We ran Boltzmann equation in r²SCAN+U on molybdenum trifluoride (MoF₃) (R3̄c) (temperature: 300) and found that its mean fractional phonon linewidth ⟨Γ/ω⟩ at T = 300 K from r²SCAN+U is 2.4 % and its wave-like tunneling fraction of the lattice thermal conductivity at 300 K from the Boltzmann transport equation with r2SCAN+U is 4.47 %.
When SrMnTeO6 (P312) is calculated with Boltzmann equation in r²SCAN+U, the mean fractional phonon linewidth ⟨Γ/ω⟩ at T = 300 K from r²SCAN+U is 0.9 %.